Calculated properties

| Formula | Symmetry | System | Theory | Result |
|---|---|---|---|---|
| BaNbO3 | P6_3/mmc | (10-11) face, BaO-terminated, with Nb beneath, from the bulk band edges | r2SCAN | surface ionization potential 2.25 eV |
| Cu3VTeS3 | R3m | (11-20) face, Cu-terminated, with S beneath, from the bulk band edges | HSE06 | surface ionization potential 4.95 eV |
| SnSe | - | sheet, +3% biaxial strain in its plane | PBEsol | ionization potential 4.59 eV |
| VMoNbS6 | - | sheet | r2SCAN | ionization potential 6.00 eV |
| FeSnF4 | P-1 | (100) face, SnF-terminated, with F beneath, from the bulk band edges | HSE06 | surface ionization potential 5.10 eV |
| In3AlO6 | R-3 | (10-11) face, terminated by a half layer of In, with O and O beneath, from the bulk band edges | r2SCAN | surface ionization potential 6.32 eV |
| Ca2Fe7O11 | C2/m | (110) face, terminated by O (out of FeO2), with Fe beneath, from the bulk band edges | r2SCAN | surface ionization potential 3.74 eV |
| orthorhombic lanthanum orthoborate | - | (101) face, terminated by 2 O, with La beneath, from the bulk band edges | HSE06 | surface ionization potential 6.64 eV |